Simulation summary

## Ti4GaB2 (Cmcm)
r2SCAN meta-GGA results
unit-cell volume: 395.4 Å³
number of formula units Z: 4

## B2 MgAg (Pm-3m)
DFT-LDA results
unit-cell volume (Z = 1): 33.85 Å³

## In5N2Sb3 (R3m)
GGA-PBEsol results
unit-cell volume (hexagonal axes): 774.6 Å³
number of formula units Z: 3

## HfPtGe (Pnma)
PET-MAD-S 1.6 (machine-learned potential) results
unit-cell volume (12 atoms): 201.4 Å³
volume per atom: 16.79 Å³

## ZnCdHg6Te8 (Pm)
GGA-PBEsol results
unit-cell volume (16 atoms): 538.5 Å³

## WRe2S2Se4 (P3m1)
r²SCAN+D3(BJ) results
unit-cell volume: 177.0 Å³
number of formula units Z: 1

## Zn3Ge3P3SbAs2 (Cm)
HSE06 hybrid DFT results
unit-cell volume: 541.0 Å³
number of formula units Z: 2

## Hf6CO2 (P-31m)
r2SCAN meta-GGA results
unit-cell volume (9 atoms): 140.0 Å³

## h-ScN
GGA-PBE results
unit-cell volume: 54.10 Å³
number of formula units Z: 2

## InBAlAs3 (Imm2)
r2SCAN meta-GGA results
unit-cell volume (12 atoms): 255.4 Å³
volume per atom: 21.28 Å³

## Co2FeAl (I4/mmm)
MACE-MPA-0 (machine-learned potential) results
unit-cell volume: 93.58 Å³
number of atoms in the cell: 8

## LaNi2Be2 (I4/mmm)
r2SCAN meta-GGA results
unit-cell volume (Z = 2): 148.0 Å³

## MgLaAlO4 (I4mm)
r2SCAN meta-GGA results
unit-cell volume (Z = 2): 167.9 Å³

## gamma-Ca2SiO4 (Pnma)
r2SCAN meta-GGA results
unit-cell volume (Z = 4): 383.9 Å³

## Ba2CrTeO6 (Fm-3m)
r2SCAN meta-GGA results
unit-cell volume: 542.9 Å³
number of formula units Z: 4
volume per atom: 13.57 Å³

## KCuZrS3 (Cmcm)
r²SCAN+rVV10 results
unit-cell volume (Z = 4): 506.9 Å³